La2Fe2Si2C (C2/m), (20-1) surface, ending in Si over Fe
functional: r2SCAN
outer atoms move out from slab middle (Si): -0.05 Å

SrLa2YIr (P4/mmm)
functional: r2SCAN
reflectance (450 nm): 48 %
reflectance (550 nm): 53 %
reflectance (633 nm): 48 %
reflectance (650 nm): 47 %

orthorhombic PtNiLa₂Si₄ (Amm2, No. 38)
functional: r2SCAN
permittivity at 633 nm (ε1): -1.2
permittivity at 633 nm (ε2): 18

In2V2O7 (Fd-3m)
functional: r2SCAN+U
energy of formation: -2.16 eV per atom

triclinic VMgP₂O₇ (P1̄, No. 2)
functional: r2SCAN+U
bulk modulus: 86 GPa

tetragonal BiTb₂O₂ (I4/mmm, No. 139)
functional: r2SCAN
width of hyperbolic range: 1.95 eV
mean interband ε2 from 800 to 2500 nm: 1.7

trigonal SnZnAcH (P3m1, No. 156)
functional: r2SCAN
energy above hull: 0.0 meV/atom
cohesive energy: 3.34 eV/atom
density: 7.95 g/cm³
formation energy with spin-orbit coupling: -0.694 eV/atom

trigonal Ga₂Mg₂Se₄S (P3̄m1, No. 164), at 600 K
functional: r2SCAN+rVV10
lattice thermal conductivity (a): 3.0 W/(m K)
lattice thermal conductivity (b): 3.0 W/(m K)

Na3VO4·3H2O (R3)
functional: r2SCAN
energy above hull: 0.0 meV/atom
cohesive energy: 4.13 eV/atom
density: 2.49 g/cm³

hexagonal RaO (radium oxide) (P6₃/mmc, No. 194), (112̄0) surface plane, 7.8 Å film
functional: r2SCAN
surface energy: 0.44 J/m²

rhombohedral OsCrSr₂O₆ (R3̄, No. 148)
functional: r2SCAN+U
density: 7.16 g/cm³
energy above competing phases: -71 meV/atom

orthorhombic ScPmS₃ (Pnma, No. 62)
functional: r2SCAN
remark: 4f levels left out
energy above hull: 0.0 meV/atom
density: 4.31 g/cm³

monoclinic BaCuTe₂O₆ (C2/c, No. 15), at 600 K
functional: r2SCAN
cubic forces at classical thermal displacements percent of harmonic: 26
four phonon percent of heat carrying phonons scattering: 24
tunnelling percent of conductivity: 33

orthorhombic Tl₂TeS₃ (Pnma, No. 62), at 300 K
functional: r2SCAN+rVV10
lattice thermal conductivity within one 100 nm grain (a): 0.51 W/(m K)
lattice thermal conductivity within one 100 nm grain (b): 0.49 W/(m K)
lattice thermal conductivity within one 100 nm grain (c): 0.56 W/(m K)

glassy Te₅₂Ge₄₈
functional: r2SCAN+rVV10
remark: a learned potential made the glass
density: 5.561 g/cm³
Young's modulus: 30.863 GPa
mean coordination: 2.967
mean bond length: 2.712 Å
formation energy: 0.061 eV/atom

orthorhombic Zn₂HfGe₂ (Cmcm, No. 63)
functional: r2SCAN
states at the Fermi level: 0.26 per eV per atom

orthorhombic In₄SeS (Amm2, No. 38), +1% biaxial strain in the (001) plane
functional: PBEsol
volume: 25.2 Å³ per atom

hexagonal SnRbP (P6₃mc, No. 186)
functional: r2SCAN+rVV10
energy above hull: 0.0 meV/atom
cohesive energy: 3.06 eV/atom
density: 4.21 g/cm³
formation energy with spin-orbit coupling: -0.442 eV/atom

K3AgCu2F9 (P-1)
functional: r2SCAN+U
mean Bader basin volume (K): 18.5 Å³
mean Bader basin volume (Ag): 14.6 Å³
mean Bader basin volume (Cu): 8.4 Å³
mean Bader basin volume (F): 13.9 Å³

tetragonal Li₄GeV₂SiO₁₀ (P4̄m2, No. 115)
functional: r2SCAN+U
electrons per atom (filled shells, Si 3p): 0.9
band centre from the valence band top (filled shells, Si 3p): -5.47 eV
electrons per atom (filled shells, O 2p): 5.1
band centre from the valence band top (filled shells, O 2p): -3.91 eV

Cd in Al at 500 K
functional: r2SCAN
free energy of segregation to grain boundaries: -0.370 eV
segregation energy at the deepest site: -0.544 eV
volume added per dissolved atom: 7.152 Å³

orthorhombic Ta₃GeN (Cmcm, No. 63)
functional: WC
density of states within about 0.2 eV of the Fermi level: 0.440 states/eV per atom

monoclinic NdTaO₄ (neodymium tantalate) (C2/c, No. 15)
functional: r2SCAN
vibrational free energy (50 K): 65 meV/atom
vibrational free energy (100 K): 64 meV/atom
vibrational free energy (200 K): 53 meV/atom
vibrational free energy (298 K): 36 meV/atom
vibrational free energy (600 K): -55 meV/atom
vibrational free energy (1000 K): -230 meV/atom

glassy Se₅₀Te₃₂Ge₁₈
functional: r2SCAN+rVV10
remark: a learned potential made the glass
harmonic heat capacity (100 K): 0.196 J/(g K)
harmonic heat capacity (150 K): 0.227 J/(g K)
harmonic heat capacity (200 K): 0.243 J/(g K)
harmonic heat capacity (250 K): 0.251 J/(g K)
harmonic heat capacity (300 K): 0.255 J/(g K)
harmonic heat capacity (400 K): 0.260 J/(g K)